Simulation summary

## Hf₃Ga₃AlTl₅ in #22
r2SCAN results
formation energy: 0.03 eV per atom